Computed values

DFT-r2SCAN run on ScPd7Si2 in I4/mmm finished: Sc 3d electron count per atom (filled states) = 1.7, barycentre of the filled part of the Sc 3d band referenced to the Fermi energy = -2.76 eV, Pd 4d electron count per atom (filled states) = 9.3, barycentre of the filled part of the Pd 4d band referenced to the Fermi energy = -3.51 eV, Si 3p electron count per atom (filled states) = 2.7, barycentre of the filled part of the Si 3p band referenced to the Fermi energy = -4.53 eV
DFT-r2SCAN run on Ag₂ZnBi in P4/mmm finished: Bi 6p electron count per atom (filled states) = 3.4, barycentre of the filled part of the Bi 6p band referenced to the Fermi energy = -3.27 eV
DFT-r2SCAN run on Co₂Ni₃Rh in C2/m finished: Co 3d electron count per atom (filled states) = 7.7, barycentre of the filled part of the Co 3d band referenced to the Fermi energy = -2.92 eV, Ni 3d electron count per atom (filled states) = 8.8, barycentre of the filled part of the Ni 3d band referenced to the Fermi energy = -2.36 eV, Rh 4d electron count per atom (filled states) = 8.3, barycentre of the filled part of the Rh 4d band referenced to the Fermi energy = -3.28 eV
DFT-r2SCAN run on CsUP3O11 in P21/c finished: Cs 5p electron count per atom (filled states) = 6.0, Cs 5p-band center vs. VBM (occupied states) = -5.60 eV, U 6d electron count per atom (filled states) = 1.7, U 6d-band center vs. VBM (occupied states) = -3.38 eV, U 5f electron count per atom (filled states) = 2.6, U 5f-band center vs. VBM (occupied states) = -1.47 eV
DFT-r2SCAN run on Ta₆PtIn in Pm3̄ finished: In 5p electron count per atom (filled states) = 2.5, barycentre of the filled part of the In 5p band referenced to the Fermi energy = -3.51 eV
DFT-r2SCAN run on LaNi₂PN in Cmcm finished: La 5d electron count per atom (filled states) = 1.8, barycentre of the filled part of the La 5d band referenced to the Fermi energy = -2.98 eV, La 4f electron count per atom (filled states) = 0.3, barycentre of the filled part of the La 4f band referenced to the Fermi energy = -1.80 eV, Ni 3d electron count per atom (filled states) = 8.8, barycentre of the filled part of the Ni 3d band referenced to the Fermi energy = -2.22 eV
r²SCAN+rVV10 run on C26H24N2O10S2Zn in P-1 finished: N 2p electron count per atom (filled states) = 3.6, N 2p-band center vs. VBM (occupied states) = -4.40 eV, H 1s electron count per atom (filled states) = 0.6, H 1s-band center vs. VBM (occupied states) = -5.59 eV, Zn 3d electron count per atom (filled states) = 10, Zn 3d-band center vs. VBM (occupied states) = -4.16 eV
r²SCAN+rVV10 run on C₁₃H₂₁NO₃ in P2₁ finished: C 2p electron count per atom (filled states) = 2.8, C 2p-band center vs. VBM (occupied states) = -4.89 eV, H 1s electron count per atom (filled states) = 0.7, H 1s-band center vs. VBM (occupied states) = -4.89 eV, O 2p electron count per atom (filled states) = 4.5, O 2p-band center vs. VBM (occupied states) = -3.80 eV